Simulation summary

crystal	symmetry	case	method	result
(001)-oriented C9H11Cu2N15 surface	P-1	HN-terminated, with N beneath	r2SCAN+rVV10	on-site magnetic moment μ of the outermost Cu atoms 0.51 Bohr magnetons
α-MnSe	Fm-3m	(311) surface, ending in half a plane of Se over Mn	r2SCAN	on-site magnetic moment μ of the outermost Mn atoms 4.25 Bohr magnetons